Simulation summary

| Compound | Theory | Unit cell volume (Z = 4) [Å³] |
|---|---|---|
| grumiplucite (Bi2HgS4) | PET-OMat-S+D3(BJ) (machine-learned potential) | 697.6 |